Computed values

1. α-Al$_{2}$O$_{3}$, C$_{Al}$–Zn$_{Al}$ center: HSE (remark: C_Al–Zn_Al(-6) has rearranged away from the named sites; the host may rearrange around C_Al–Zn_Al(-6); C_Al–Zn_Al(-6) may not be converged) net magnetic moment of the defect with charge -6 0 Bohr magnetons
2. GaP, Si$_{P}$: HSE net magnetic moment of the defect with charge 0 1 Bohr magnetons, net magnetic moment of the defect with charge -1 0 Bohr magnetons